First-principles data

[revPBE] rocksalt tantalum monocarbide [No. 225]: unit cell volume = 90.77 Å³, number of formula units Z = 4, volume per atom = 11.35 Å³
[r2SCAN+rVV10] Ag2CdSnTe4 [I-4]: unit cell volume (16 atoms) = 534.2 Å³
[SCAN] rock-salt SnSe [Fm-3m]: unit cell volume (8 atoms) = 218.3 Å³, volume per atom = 27.29 Å³
[DFT-r2SCAN] CaLaMgTaO₆ [No. 7]: unit cell volume = 246.0 Å³, number of atoms in the cell = 20
[OFR2] ScGa2AlN4 [R-3m]: unit cell volume (hexagonal axes) = 231.0 Å³, number of formula units Z = 3, volume per atom = 9.626 Å³
[r2SCAN+U] DyNi(SO4)(OH)3 [Pnma]: unit cell volume = 517.9 Å³, number of formula units Z = 4
[r2SCAN+rVV10] BaCa₄Te₅ [No. 166]: unit cell volume (hexagonal axes, 30 atoms) = 1021 Å³
[DFT-r2SCAN] ZrTaN₃ [No. 62]: unit cell volume (20 atoms) = 230.6 Å³, volume per atom = 11.53 Å³